Calculated properties

TlGeTe2 (P21/c), (110) surface
functional: r²SCAN+rVV10
E_surf: 0.20 J/m2